Computed values

Cs1 Ir2 Si2 (space group I4/mmm, tetragonal)
functional: DFT (r2SCAN)
unit-cell volume: 242.9 Å³
number of formula units Z: 2

Al1 La1 N8 Sc6 (space group Pmm2, orthorhombic)
functional: DFT-PBE
cell volume V (Z = 1): 194.3 Å³
volume per atom: 12.14 Å³

Ba3 O9 Pb1 Sn2 (space group P3̄m1, trigonal)
functional: hybrid DFT (HSE06)
volume of the unit cell (15 atoms): 217.5 Å³

C1 Ca1 N1 Ni1 (space group P4/nmm, tetragonal)
functional: DFT-PBEsol
volume of the conventional unit cell (8 atoms): 86.24 Å³
volume per atom: 10.78 Å³

Al1 Cu3 (space group P6₃/mmc, hexagonal)
functional: DFT-PBEsol
volume of the unit cell: 95.67 Å³
number of atoms in the cell: 8

ordered Al₀.₇₅Ga₀.₂₅O (space group P1, triclinic)
functional: DFT-PBEsol
unit cell volume: 119.0 Å³
number of atoms in the cell: 8
volume per atom: 14.87 Å³

Ge4 H8 N2 S2 (space group C2/c, monoclinic)
functional: rVV10
volume of the conventional unit cell: 917.6 Å³
number of atoms in the cell: 64

BaNi10P6 (space group Pnma)
functional: DFT (r2SCAN)
cell volume V (Z = 4): 896.9 Å³